{"formula": "tetragonal AuCuAl₂Se₄", "sg": "I4̄", "case": "+3.38% shear deformation between [100] and [001]", "xc": "r²SCAN", "lowest zone-centre optic mode frequency (negative when imaginary) [1/cm]": 13.08}